Within r²SCAN, HfTa2C3 (space group Immm) is found to have an elastic constant (C11) of 594 GPa, an elastic constant (C12) of 126 GPa, an elastic constant (C13) of 204 GPa, an elastic constant (C22) of 680 GPa, an elastic constant (C23) of 126 GPa and an elastic constant (C33) of 595 GPa.

Within r²SCAN, YSc$_2$Pt$_3$ (space group P4/mmm) is found to have an elastic constant (C11) of 188 GPa, an elastic constant (C12) of 108 GPa, an elastic constant (C13) of 115 GPa, an elastic constant (C33) of 203 GPa, an elastic constant (C44) of 43.5 GPa and an elastic constant (C66) of 51.2 GPa.